First-principles data

Co2FePdSe6 in R3 / r²SCAN / ħω_p: 2.78 eV / rms Fermi velocity ⟨v_F²⟩^(1/2): 3.18 ×10⁵ m/s / product of resistivity and mean free path: 23.2 ×10⁻¹⁶ Ω m² / smallest intraband plasma frequency: 2.61 eV / max. plasma freq.: 3.09 eV / product of bulk resistivity and mean free path (ρ0λ) along the optimal axis: 18.6 ×10⁻¹⁶ Ω m²
CuPt9Sb2 in P4/mmm / r²SCAN / Re(ε) at 633 nm: 0.50 / imaginary part of the dielectric function at 633 nm: 39
tellurite (O2Te), O vacancy (V_O), growth environment most conducive to this defect, lattice site 8c (0.21, 0.08, 0.67) / r2SCAN+rVV10 with HSE06 band edges (remark: further charges may be stable) / formation energy for EF in the middle of the band gap: 1.27 eV
SbSnTi in Fddd / r²SCAN / enthalpy of formation: -0.33 eV atom⁻¹
Ba3Zn3In2 in Cmcm / r²SCAN / ⟨q_Bader⟩(Ba): 1.11 e / ⟨q_Bader⟩(Zn): -0.63 e / ⟨q_Bader⟩(In): -0.72 e
rhombohedral Lu6O12U / HSE / electronic part of the relative permittivity (εel): 3.97 / refraction index: 1.99 / birefringence: 0.049 / R (below Eg): 0.110 / electronic part of the polarisability (αel): 30.1 Å³ per formula unit
Cu4Pd in P42/m / r²SCAN / nearest-neighbour Cu–Cu distance: 2.52 Å / NN Pd–Cu separation: 2.55 Å
Fe3Mn2Pt in Cmmm, using the Fe3PtPd2 cell parameters / r²SCAN / softest optical mode frequency at q = 0 (negative if unstable): 115.0 1/cm
Ge2SiSn2 in R3m, +2.4% (0001) biaxial strain / r²SCAN / a-axis length: 4.331 Å / c-axis length: 51.67 Å / mass density: 4.875 g/cm^3 / ⟨dNN⟩: 2.558 Å / shortest bond length from Si to its first coordination sphere: 2.404 Å / longest Si–X distance (X = first-shell neighbor): 2.637 Å
AlAsInP in R3m / r²SCAN / average volume per atom: 24.3 Å³/atom
B2 CdPr(100) slab, top layer Pr, then Cd and, on the other side, top layer Cd, then Pr / r²SCAN / average surface formation energy: 1.03 J/m^2 / average isotropic surface stress (positive = tensile): 0.9 N/m
LaB2O4Cl in P-1, at 300 K / r²SCAN / median free path of the heat carriers: 6.0 nm / median velocity of the phonons responsible for heat conduction: 3.4 km s⁻¹ / median τ of heat-carrying phonons: 1.9 ps
La3Ni2Si3 in Cmcm / r²SCAN / average volume per atom: 21.9 Å³/atom
Bi2CdO6 in P-31m / r²SCAN / mass density: 8.19 g/cm^3 / decomposition energy ΔEd (compound minus competing phases): 67 meV atom⁻¹ / atomisation energy per atom: 3.48 eV atom⁻¹
BN in Fmm2, [100]–[010] shear strain: +4.5% / r2SCAN+rVV10 / ⟨dNN⟩: 1.443 Å / shortest bond length from N to its first coordination sphere: 1.443 Å / longest N–X distance (X = first-shell neighbor): 1.444 Å
SrHg(110) (Pm-3m)/Sn2S3(101) (Pnma) / r2SCAN+rVV10 with HSE06 band edges (remark: this method failed a lab check: a barrier's change between two metals on one substrate) / Schottky barrier height for electrons: 0.536 eV / Schottky barrier height for holes: 0.687 eV
FeSiW in F-43m / HSE / calculated Eg^dir: 1.43 eV / calculated fundamental gap including spin–orbit effects: 0.58 eV / calculated direct gap Eg,dir with spin-orbit coupling included: 1.29 eV
Au4BaSn4 in C2/m / r²SCAN / average Bader volume of Ba: 27.2 Å^3 / average Bader volume of Au: 28.0 Å^3 / average Bader volume of Sn: 24.4 Å^3
K3Ag2HP4O14 in P-1 / HSE / maximum absolute site-projected moment within Ag spheres: 0.55 Bohr magnetons
Sr3Au4Zn2Al2 in P-3m1 / r²SCAN / R(450 nm): 61 % / R(550 nm): 55 % / R(633 nm): 60 % / R(650 nm): 60 %
zincblende GeSi, As–vacancy complex (As_Si–V_Ge), compositionally ordered alloy / HSE (remark: As_Si–v_Ge(-2) can rearrange into a lower defect; v_Ge(-3) can rearrange into a lower defect) / complex binding energy for As_Si^{+1} + V_Ge^{-3} -> (As_Si–V_Ge)^{-2} (positive = bound): 1.75 eV
MgO6Ta2 in P321, mobile holes (h⁺) / r2SCAN + SOC / maximum PF/τ at 300 K: 25 ×10¹⁰ W/(m K² s) / maximum PF/τ at 600 K: 27 ×10¹⁰ W/(m K² s) / maximum PF/τ at 900 K: 25 ×10¹⁰ W/(m K² s)
Rh3Si5Tb2 in C2/c / r²SCAN / ħω_p: 2.16 eV / rms Fermi velocity ⟨v_F²⟩^(1/2): 2.68 ×10⁵ m/s / product of resistivity and mean free path: 33.4 ×10⁻¹⁶ Ω m² / smallest intraband plasma frequency: 2.06 eV / max. plasma freq.: 2.32 eV / product of bulk resistivity and mean free path (ρ0λ) along the optimal axis: 28.0 ×10⁻¹⁶ Ω m²
F-43m CdS(110) on P-3m1 HfSe2(0001) / r2SCAN+rVV10 / interface separation energy: 0.22 J/m^2 / shortest interatomic distance across the interface: 3.25 Å / interface dipole potential: 0.12 eV
MnO5SiZn in P-1 / r2SCAN+U / G: 63.9 GPa / Young's modulus: 166 GPa / Poisson's ratio (μ): 0.30 / mass density: 4.60 g/cm^3 / bulk modulus of elasticity: 117 GPa / universal anisotropy index A^U: 3.6
B7Mg in Imma / r2SCAN + SOC / undoped a-axis Seebeck coefficient at 900 K: -252 uV/K / Seebeck tensor component Sbb at 900 K without doping: -473 uV/K / undoped c-axis Seebeck coefficient at 900 K: -42 uV/K
AgBaCa2F8 in P-1 / r²SCAN / calculated Eg^dir: 1.45 eV
FeMoTa2 in P4/mmm / r²SCAN / max. atomic-sphere spin moment ms: 1.48 Bohr magnetons
Ga3PdY in Pnma / r²SCAN / imaginary dielectric function ε2 (interband only) at 0.5 eV: 54 / imaginary dielectric function ε2 (interband only) at 0.75 eV: 53 / imaginary dielectric function ε2 (interband only) at 1 eV: 37 / imaginary dielectric function ε2 (interband only) at 1.25 eV: 26 / imaginary dielectric function ε2 (interband only) at 1.5 eV: 23 / imaginary dielectric function ε2 (interband only) at 2 eV: 22
Cl4In2Mn in Pbam / r2SCAN+U+rVV10 / zz component of the Mn electric-field-gradient tensor in its principal axis system: 1.58 ×10²¹ V/m² / manganese electric field gradient (EFG) asymmetry parameter: 0.97 / magnitude of CQ(Mn): 12.6 MHz / highest pure quadrupole resonance frequency of manganese: 3.35 MHz / zz component of the In electric-field-gradient tensor in its principal axis system: -2.84 ×10²¹ V/m² / indium electric field gradient (EFG) asymmetry parameter: 0.89
Ba2Ni3O8 in C2/m / r2SCAN+U / electron band mass: 3.60 mₑ
CS6Si4 in F-43m, substitutional B impurity at the C site (B_C) / the study of a defect (r2SCAN+rVV10, against HSE06's band edges, with one trapped carrier's self-interaction removed) / ΔHf of the defect at EF = E_VBM + Eg/2 in its most favorable growth limit: -0.63 eV